{"compound": "C11H13Br2N3Ni", "space_group": "P-1, no. 2", "method": "r2SCAN+rVV10 shifted to the HSE06 gap", "refractive index at 589 nm (at 16° from c)": 1.70, "refractive index at 589 nm (at 28° from a)": 1.81, "refractive index at 589 nm (at 19° from b)": 1.86}
{"compound": "C34H44", "space_group": "P-1", "method": "r2SCAN+rVV10 shifted to the HSE06 gap", "refractive index at 589 nm (at 31° from b)": 1.60, "refractive index at 589 nm (at 15° from c)": 2.26, "refractive index at 589 nm (at 46° from a)": 2.90}
{"compound": "CsK(SH)2", "space_group": "Pm, no. 6", "method": "r2SCAN+rVV10 shifted to the HSE06 gap", "refractive index at 589 nm (at 31° from a)": 1.73, "refractive index at 589 nm (at 20° from c)": 1.74, "refractive index at 589 nm (along b)": 1.74}
{"compound": "BaCoN", "space_group": "Pnma, no. 62", "method": "r2SCAN shifted to the HSE06 gap", "refractive index at 589 nm (along a)": 3.36, "refractive index at 589 nm (along b)": 3.61, "refractive index at 589 nm (along c)": 3.41}